rhombohedral Sr2GaMoO6 (R-3) / DFT-r2SCAN / cell volume (hexagonal axes, 30 atoms): 361.5 Å³
CaHfPb2O6 (P4mm) / DFT-PBEsol / unit cell volume (Z = 1): 146.0 Å³ / volume per atom: 14.60 Å³
tetragonal MoMn2FeSn8 (P422) / DFT-r2SCAN / unit cell volume: 249.1 Å³ / number of atoms in the cell: 12 / volume per atom: 20.76 Å³
hexagonal rubidium telluride (P63/mmc) / r2SCAN+rVV10 / volume of the conventional unit cell (Z = 2): 247.6 Å³ / volume per atom: 41.27 Å³
SnGeTe2 (Cm) / r2SCAN+rVV10 / cell volume: 236.3 Å³ / number of formula units Z: 2 / volume per atom: 29.54 Å³
orthorhombic SrAg2 (Imma) / PET-OMAD-S (machine-learned potential) / unit cell volume: 293.9 Å³ / number of formula units Z: 4 / volume per atom: 24.49 Å³
triclinic Cs7GaP8O24 (P1) / r2SCAN+rVV10 / cell volume: 710.4 Å³ / number of atoms in the cell: 40 / volume per atom: 17.76 Å³
cubic CaZn (Pm-3m) / DFT-r2SCAN / unit-cell volume: 48.80 Å³ / number of formula units Z: 1
hexagonal MgTcC2 (P63/mmc) / DFT-r2SCAN / volume of the unit cell (Z = 2): 82.80 Å³ / volume per atom: 10.35 Å³
trigonal RbPtO6I (P312) / DFT-PBEsol / unit cell volume: 148.7 Å³ / number of formula units Z: 1
orthorhombic GaAlPSb (Pmc21) / DFT (LDA) / unit cell volume: 189.3 Å³ / number of formula units Z: 2
orthorhombic CsTlAg2Br4 (I222) / DFT (LDA) / conventional cell volume: 474.4 Å³ / number of atoms in the cell: 16 / volume per atom: 29.65 Å³
orthorhombic In3AlSb4 (Amm2) / r2SCAN+D3(BJ)-ATM / cell volume V: 531.7 Å³ / number of formula units Z: 2
orthorhombic Ti2TaGe6 (C222) / AM05 / unit cell volume: 280.1 Å³ / number of formula units Z: 2
rhombohedral aluminum telluride (R-3c) / DFT (LDA) / unit cell volume (hexagonal axes): 782.0 Å³ / number of atoms in the cell: 30
tetragonal Cu2CdSe4 (I41/a) / vdW-DF-cx / conventional cell volume (Z = 4): 587.2 Å³ / volume per atom: 20.97 Å³
rhombohedral BaPdCuGa (R3m) / DFT-HSE06 / cell volume V (hexagonal axes): 286.1 Å³ / number of atoms in the cell: 12 / volume per atom: 23.84 Å³
orthorhombic scandium vanadate (Cmcm) / DFT-r2SCAN / unit cell volume: 314.3 Å³ / number of formula units Z: 4
rhombohedral Ba3SeO6 (R-3) / DFT-r2SCAN / unit cell volume (hexagonal axes): 475.0 Å³ / number of atoms in the cell: 30 / volume per atom: 15.83 Å³
tetragonal Fe4CoGeC2 (I4/mcm) / DFT-PBE / unit cell volume (32 atoms): 309.1 Å³
NbSi4C5 (P3m1) / DFT-PBEsol / volume of the unit cell (Z = 1): 110.7 Å³
tetragonal hafnium silicate (I41md) / DFT-PBEsol / volume of the conventional unit cell (24 atoms): 243.1 Å³ / volume per atom: 10.13 Å³
orthorhombic SiP (Cmc21) / r2SCAN-L / cell volume V (Z = 24): 1037 Å³ / volume per atom: 21.60 Å³
hexagonal Ti4AuAsN2 (P-6m2) / MS1 / volume of the conventional unit cell: 104.5 Å³ / number of atoms in the cell: 8 / volume per atom: 13.06 Å³
orthorhombic K2Au3 (Immm) / DFT-r2SCAN / volume of the unit cell: 269.8 Å³ / number of atoms in the cell: 10
tetragonal KNaMnI4 (P-4) / DFT-r2SCAN / volume of the unit cell: 621.6 Å³ / number of formula units Z: 2
triclinic La7Cu16NiO32 (P1) / r2SCANh / unit cell volume (56 atoms): 655.8 Å³ / volume per atom: 11.71 Å³
tetragonal LaYPd6 (P4/mmm) / DFT-r2SCAN / unit cell volume (8 atoms): 142.7 Å³
NaCl-type ytterbium phosphide / rev-vdW-DF2 / unit-cell volume: 173.5 Å³ / number of atoms in the cell: 8
cubic AuPb3 (Pm-3m) / DFT-r2SCAN / unit cell volume: 108.8 Å³ / number of atoms in the cell: 4 / volume per atom: 27.21 Å³
trigonal BaCd2O3 (P-3m1) / optPBE-vdW / unit cell volume: 95.88 Å³ / number of formula units Z: 1
cubic Ni2AuSn (Fm-3m) / rSCAN / volume of the conventional unit cell: 230.5 Å³ / number of atoms in the cell: 16 / volume per atom: 14.40 Å³